1. Sr$_{3}$BiI$_{3}$ (Pm$\bar{3}$m, cubic): HSE calculated E$_{g}$ 1.85 eV
2. ScCr$_{2}$B$_{6}$ (P6/mmm, hexagonal): DFT-LDA density of electronic states g(E) within roughly 0.4 eV on either side of the Fermi level 0.556 states/eV per atom, spin polarization near the Fermi level 41.28 %, maximum local spin moment 1.316 Bohr magnetons
3. PtAg$_{3}$ (Pm$\bar{3}$m, cubic), $\mathrm{Sb_{Pt}}$ defect, 1/8 substitution: r2SCAN+D3(BJ) density of electronic states g(E) within roughly 0.4 eV on either side of the Fermi level 0.249 states/eV per atom
4. BaMn$_{2}$Ga$_{9}$ (P6/mmm, hexagonal): r²SCAN magnitude of C$_{Q}$(Mn) 28.0 MHz, position of the highest-frequency peak in the manganese NQR spectrum 8.39 MHz
5. SiCN:H glass (57 at.% Si, 15 at.% C, 11 at.% N and 17 at.% H, 2.375 g/cm3): r2SCAN with HSE06's shift (remark: a learned potential made the glass; this method failed a lab check: refractive index) RI at 633 nm 3.257
6. Hg$_{2}$SnSiAs$_{4}$ (I$\bar{4}$, tetragonal): r²SCAN lattice constant a 6.022 Å, cell length c 11.58 Å, theoretical density 6.705 g/cm³, mean nearest-neighbor separation 2.477 Å
7. KTlCa$_{2}$Br$_{6}$ (R3, rhombohedral): PET-OMAD-S (machine-learned potential) average volume per atom 33.9 Å^3/atom
8. ScNi$_{4}$P$_{2}$ (P4$_{2}$/mnm, tetragonal): r²SCAN Sc 3d orbital occupancy per atom 2.0, E$_{F}$-referenced center of mass of the occupied Sc 3d partial DOS -2.89 eV, Ni 3d orbital occupancy per atom 8.8, E$_{F}$-referenced center of mass of the occupied Ni 3d partial DOS -2.34 eV, P 3p orbital occupancy per atom 3.9, E$_{F}$-referenced center of mass of the occupied P 3p partial DOS -5.34 eV